Computed values

When amorphous Ge25Ga13Se62 is calculated with r2SCAN+rVV10 (remark: a learned potential made the glass; this method failed its lab check; its conductivities tend to be low), the vibrational thermal conductivity at 600 K in the Allen–Feldman model is 0.186 W/(m K). We ran r2SCAN+rVV10 on C12H14N4S2 (space group P-1) and found that its hole effective mass at 7° from [1−11] is 0.97 m₀, its hole effective mass at 17° from the a axis is 4.2 m₀ and its hole effective mass at 10° from [1−1−1] is 14 m₀. We ran HSE06 on electron carriers in half-Heusler ErPtSb and found that its Seebeck coefficient S at room temperature and doping concentration 1e+18 cm⁻³ is -214 uV/K, its Seebeck coefficient S at room temperature and doping concentration 1e+19 cm⁻³ is -142 uV/K, its Seebeck coefficient S at room temperature and doping concentration 1e+20 cm⁻³ is -159 uV/K and its Seebeck coefficient S at room temperature and doping concentration 1e+21 cm⁻³ is -61 uV/K. We ran r2SCAN+U on BaCaVO(PO4)2 (space group P21/c) and found that its rms displacement of V along the a axis at 298 K is 0.071 Å, its u_rms(V) along b at 298 K is 0.069 Å, its root-mean-square displacement of vanadium along the c axis at 298 K is 0.081 Å, its rms displacement of P along the a axis at 298 K is 0.080 Å, its u_rms(P) along b at 298 K is 0.072 Å and its root-mean-square displacement of phosphorus along the c axis at 298 K is 0.079 Å. When CaTi3O5 (space group P21/m) is calculated with r2SCAN+U, the E_f is -3.09 eV/atom. When VPt3 (space group Pm-3m) is calculated with r2SCAN with spin–orbit coupling, the m_orb(V) for M ∥ a is 0.017 Bohr magnetons and the m_orb(Pt) for M ∥ a is 0.045 Bohr magnetons. When La3PdAl3Si2 (space group P-62m) is calculated with r²SCAN, the K0 is 77 GPa. We ran r²SCAN on Zr2MoIr (space group Fm-3m) and found that its Zr 4d PDOS at EF (states/eV/Zr atom) is 0.38, its Mo 4d PDOS at EF (states/eV/Mo atom) is 1.61 and its Ir 5d PDOS at EF (states/eV/Ir atom) is 0.52. When Au4In3Sb (space group Cm) is calculated with PET-OMat-S (machine-learned potential), the E_f is -0.19 eV/atom. When LaPd2Al8 (space group C2/m) is calculated with r²SCAN, the ħω_p is 4.02 eV, the root mean square (RMS) electron velocity on the Fermi surface is 7.71 ×10⁵ m/s, the ρ0λ product is 24.8 ×10⁻¹⁶ Ω m², the minimum plasma energy ħω_p is 3.69 eV, the plasma frequency along the direction where it is highest is 4.28 eV and the electrical resistivity times electron mean free path (ρ·λ) for transport along the best axis is 22.5 ×10⁻¹⁶ Ω m². When TaPt2Cu (space group I4/mmm) is calculated with EAM (force field) (remark: doubtful: it relaxed to a cell whose proportions differ from the given one's by over 8%), the arithmetic mean of the Voigt and Reuss shear moduli is 47.89 GPa, the Young's modulus (Voigt–Reuss–Hill average) is 133.6 GPa, the C11 is 250.5 GPa, the C12 is 224.5 GPa, the C13 is 190.1 GPa and the C33 is 218.6 GPa. We ran r2SCAN+rVV10 on BaCa2SbAs (space group P4mm) and found that its convex hull distance ΔE_hull is 120 meV atom⁻¹, its cohesive energy of the solid is 3.73 eV/atom, its D_calc is 3.49 g/cc and its formation energy per atom including spin-orbit coupling is -1.228 eV/atom. When the BeAs2(11-1) surface (space group C2/c) (terminated by Be3As3 over 4 As) is calculated with r²SCAN, the Δz of surface Be (positive away from the slab center) is -0.48 Å and the Δz of surface As (positive away from the slab center) is 0.19 Å. When Ca2SeBr2 (space group P-3m1) is calculated with r2SCAN+rVV10, the mean Bader atomic volume of calcium is 13.7 Å^3, the mean Bader atomic volume of selenium is 38.0 Å^3 and the mean Bader atomic volume of bromine is 40.6 Å^3. When the 119Sn Mössbauer effect in Mg5Pd6Sn (space group Cmmm) is calculated with r²SCAN, the δ(Sn) relative to CaSnO3 or SnO2 is 1.41 mm/s and the nuclear quadrupole splitting of Sn is -0.03 mm/s. When KCdBr2Cl (space group P2_1/m) is calculated with r²SCAN, the r2SCAN band gap without spin-orbit coupling is 3.63 eV. We ran r2SCAN+rVV10 on Cs2RbCa2Cl7 (space group I4/mmm) and found that its Cs-site Vzz is -2.88 ×10²¹ V/m², its quadrupole asymmetry parameter for cesium is 0.00, its Cs quadrupolar coupling constant CQ (absolute value) is 0.239 MHz, its max. NQR freq. (Cs) is 0.051 MHz, its Rb-site Vzz is 0.47 ×10²¹ V/m² and its quadrupole asymmetry parameter for rubidium is 0.00. When Cs2Sn(PO4)2 (space group P-3) is calculated with r²SCAN, the avg. Bader charge (Cs) is 0.89 e, the avg. Bader charge (Sn) is 2.77 e, the avg. Bader charge (P) is 3.88 e and the avg. Bader charge (O) is -1.54 e. When ordered CrTa0.5Nb0.5C2 (space group R-3m) (ordering with R-3m symmetry, 20% of pairs unlike) is calculated with r²SCAN, the D_calc is 8.719 g/cc, the avg. NN distance rNN is 2.152 Å, the unit-cell edge length a is 3.103 Å and the unit-cell parameter c is 58.36 Å. We ran r2SCAN+rVV10 on I4/m Nb5Se4(110) on I-42d AgAlSe2(110), fit 2 (remark: this method failed a lab check: work of separation) and found that its W_sep is 0.641 J/m². We ran HSE06+D3 on Cl (space group P21/c) (at 1.5 GPa) and found that its lowest zone-centre optic mode frequency (negative when imaginary) is 71.20 cm⁻¹. When the ordered PbZr0.75Ti0.25O3(010) surface (space group Cm) is calculated with r²SCAN, the E_surf is 1.19 J/m². We ran r2SCAN+U on the (010) face of La2NiMnO6 (lanthanum nickel manganese oxide) (space group P2_1/c) (terminated by 2 O over La2NiMnO2, from the bulk band edges) and found that its surface EA is 4.19 eV. When UAuSb2 (space group P4/nmm) is calculated with HISS (remark: not the ground state), the calculated band gap is 0.00 eV.